Simulation summary

r²SCAN predicts that BaNi2Rh (space group R-3m) has a unit cell volume (hexagonal axes, Z = 3) of 247.2 Å³.
PET-OMat-S (machine-learned potential) gives PdIrSi2 (space group Pmm2, #25) (remark: doubtful: it relaxed to a cell whose proportions differ from the given one's by over 8%) a unit cell volume (Z = 1) of 56.65 Å³ and a volume per atom of 14.16 Å³.
TM predicts that MgSc3O (space group Pm-3m) has a unit cell volume of 89.88 Å³ and a number of formula units Z of 1.
r²SCAN gives Sn5Si2C (space group Cmm2) a unit cell volume (16 atoms) of 407.9 Å³.
GGA-PBEsol gives ZrO2 (space group Pca21) a unit cell volume of 134.7 Å³ and a number of formula units Z of 4.
r²SCAN predicts that AuKO (space group I4/mmm, #139) has a unit cell volume (Z = 8) of 519.8 Å³.
GFN1-xTB (tight binding) gives CuPt-ordered Ga0.5Al0.5As a unit cell volume (hexagonal axes) of 273.8 Å³ and a number of atoms in the cell of 12.
r2SCAN+U+rVV10 gives Mg2CuCl6 (space group C2/m, #12) a unit cell volume (Z = 2) of 387.7 Å³.
GGA-PBE gives Hg3Pb2MgS6 (space group P4/mmm, #123) a unit cell volume of 277.4 Å³, a number of formula units Z of 1 and a volume per atom of 23.12 Å³.
GGA-PBEsol predicts that W2Ga3 (space group P4/m) has a unit cell volume of 150.4 Å³, a number of atoms in the cell of 10 and a volume per atom of 15.04 Å³.
PBE+D3(BJ) predicts that In2ZnAg2S5 (space group P3m1, #156) has a unit cell volume of 485.3 Å³ and a number of formula units Z of 2.
r2SCAN+rVV10 gives Na5AgTe3 (space group P3m1) a unit cell volume of 267.5 Å³ and a number of atoms in the cell of 9.
r²SCAN gives Fe5Zr (space group F-43m, #216) a unit cell volume (24 atoms) of 325.7 Å³ and a volume per atom of 13.57 Å³.
SevenNet-0 (machine-learned potential) predicts that SnSiO4 (space group F-43m, #216) has a unit cell volume of 548.2 Å³, a number of formula units Z of 4 and a volume per atom of 22.84 Å³.
r2SCAN+rVV10 predicts that Sn2YLuBaSe (space group Pmmn, #59) has a unit cell volume of 349.2 Å³, a number of atoms in the cell of 12 and a volume per atom of 29.10 Å³.
r²SCAN gives Tl2Cu2Nb3 (space group I4/mmm, #139) a unit cell volume of 263.3 Å³, a number of formula units Z of 2 and a volume per atom of 18.81 Å³.